Compound  Symmetry  Case  Theory  Remark  Result  experimental value
Zn4Pd8Sr  I4/mmm  -  r2SCAN  -  energy above the convex hull 46 meV per atom; atomization energy per atom 3.63 eV per atom; total density of states (TDOS) at E_F 0.32 per eV per atom; bare Sommerfeld coefficient 9.9 mJ/(mol K²); crystal density 9.70 g/cm3  -
IrTiGe  P-6m2  -  PBEsol+DMFT  -  electronic specific heat coefficient C_el/T 5.418 mJ/(mol K²)  -
Al6Cu4Sr  P-6m2  -  r2SCAN  -  energy above the convex hull 38 meV per atom; atomization energy per atom 3.83 eV per atom; total density of states (TDOS) at E_F 0.24 per eV per atom; bare Sommerfeld coefficient 6.3 mJ/(mol K²); crystal density 4.76 g/cm3  -
Bi2Pb2Te5  P-3m1  -  r2SCAN+rVV10  -  heat capacity C_v at 50 K 146.7 J/(mol K); heat capacity C_v at 100 K 198.9 J/(mol K); heat capacity C_v at 200 K 217.8 J/(mol K); heat capacity C_v at 298 K 221.4 J/(mol K); heat capacity C_v at 600 K 224.1 J/(mol K); heat capacity C_v at 1000 K 224.1 J/(mol K)  -
NpMgCa2N4  I4/mmm  -  r2SCAN  -  phonon entropy at 50 K 8.0 J/(mol K); phonon entropy at 100 K 35.2 J/(mol K); phonon entropy at 200 K 101.6 J/(mol K); phonon entropy at 298 K 160.0 J/(mol K); phonon entropy at 600 K 283.2 J/(mol K); phonon entropy at 1000 K 381.6 J/(mol K)  -
TaBiTiOx glass (Ta:Bi:Ti = 50:34:16)  -  -  r2SCAN+rVV10  a learned potential made the glass  vibrational entropy at 300 K 2.69 k_B per atom; zero-point vibrational energy (ZPVE) 65.5 meV per atom  -
hcp Ni  -  -  r2SCAN  -  phonon entropy at 50 K 1.3 J/(mol K); phonon entropy at 100 K 7.4 J/(mol K); phonon entropy at 200 K 19.8 J/(mol K); phonon entropy at 298 K 28.6 J/(mol K); phonon entropy at 600 K 45.4 J/(mol K); phonon entropy at 1000 K 58.0 J/(mol K)  Ni (Fm-3m): standard entropy 7.2 cal/(mol K) (298 K, heat capacity integration)
Co7Fe  Pmmm  -  r2SCAN  -  energy above the convex hull 52 meV per atom; atomization energy per atom 4.72 eV per atom; total density of states (TDOS) at E_F 0.57 per eV per atom; bare Sommerfeld coefficient 10.72 mJ/(mol K²); crystal density 8.88 g/cm3  -
Pd6LaLiB  F-43m  element: Li  r2SCAN, harmonic  -  upper-to-lower edge frequency ratio of the lowest phonon band gap (r2SCAN, 1 if no gap) 1.05; r2SCAN-calculated energy of zero-point motion 33.0 meV per atom; r2SCAN vibrational entropy at 298 K 313.2 J/(mol K); lithium phonon band centre ω_av (r2SCAN) 249 cm⁻¹; Li-sublattice mean force constant at the r2SCAN level 25 N/m; RMS displacement of Li along one axis at 0 K (r2SCAN) 0.1001 angstrom  -
Au7Zn2Al  P3m1  -  r2SCAN  -  energy above the convex hull 65 meV per atom; atomization energy per atom 3.19 eV per atom; total density of states (TDOS) at E_F 0.30 per eV per atom; bare Sommerfeld coefficient 7.1 mJ/(mol K²); crystal density 14.34 g/cm3; formation energy per atom including spin-orbit coupling -0.148 eV per atom  -
Ge2Sb2Se5  P-3m1  -  r2SCAN+rVV10  -  phonon entropy at 50 K 65.7 J/(mol K); phonon entropy at 100 K 165.6 J/(mol K); phonon entropy at 200 K 301.5 J/(mol K); phonon entropy at 298 K 387.0 J/(mol K); phonon entropy at 600 K 541.8 J/(mol K); phonon entropy at 1000 K 655.2 J/(mol K)  -
Bi3Ba4O11  Amm2  -  r2SCAN  -  energy above the convex hull 78 meV per atom; atomization energy per atom 4.50 eV per atom; total density of states (TDOS) at E_F 0.15 per eV per atom; bare Sommerfeld coefficient 6.5 mJ/(mol K²); crystal density 6.80 g/cm3; formation energy per atom including spin-orbit coupling -1.857 eV per atom  -
BaMg2As2  Fddd  -  PBEsol  -  frequency of the lowest Γ-point optical mode (negative values denote imaginary frequencies) 37.67 cm⁻¹; direction-averaged CLTE at 300 K 13.36 ppm/K; thermodynamic Grüneisen parameter γ_th at 300 K 1.293; heat capacity at constant pressure (300 K) 118.85 J/(mol K); entropy at 298.15 K 183.50 J/(mol K)  -
NbAlTeOx glass (Nb:Al:Te = 35:7:58)  -  -  r2SCAN+rVV10  a learned potential made the glass  vibrational entropy at 300 K 2.61 k_B per atom; zero-point vibrational energy (ZPVE) 67.4 meV per atom  -
monoclinic CrSrO4  -  -  r2SCAN  -  phonon entropy at 50 K 13.2 J/(mol K); phonon entropy at 100 K 42.6 J/(mol K); phonon entropy at 200 K 95.4 J/(mol K); phonon entropy at 298 K 136.2 J/(mol K); phonon entropy at 600 K 222.6 J/(mol K); phonon entropy at 1000 K 294.0 J/(mol K)  -
ZnHgSe2  P-4m2  -  r2SCAN+rVV10  -  phonon entropy at 50 K 36.8 J/(mol K); phonon entropy at 100 K 77.6 J/(mol K); phonon entropy at 200 K 135.6 J/(mol K); phonon entropy at 298 K 172.8 J/(mol K); phonon entropy at 600 K 241.2 J/(mol K); phonon entropy at 1000 K 292.0 J/(mol K)  -